Computed values

With GGA-PBE, we obtain for γ-MgH₂ a unit cell volume of 121.0 Å³ and a number of atoms in the cell of 12.
Calculations on vanadium selenide (V₂Se) (P4/nmm) with rVV10 yield a volume of the unit cell (6 atoms) of 98.36 Å³ and a volume per atom of 16.39 Å³.
Calculations on the Ba-Mg-In compound Ba₂Mg₃In (R3̄m) with HSE yield a conventional cell volume (hexagonal axes) of 593.9 Å³ and a number of formula units Z of 3.
With r²SCAN, we obtain for VNa₂SiO₅ (P4/nmm) a cell volume V (Z = 2) of 209.2 Å³.
With TM, we obtain for CsKPdGe2 (P-6m2) a unit-cell volume of 204.2 Å³ and a number of formula units Z of 1.
Calculations on SrZnO2 (P3121) with r2SCAN+D3(BJ) yield a conventional cell volume of 180.1 Å³ and a number of formula units Z of 3.
With LDA, we obtain for Ir₂GeSi (Fm3̄m) a cell volume of 216.7 Å³ and a number of formula units Z of 4.
Calculations on NiIr3Co4 (C222) with optPBE-vdW yield a unit cell volume (16 atoms) of 198.5 Å³.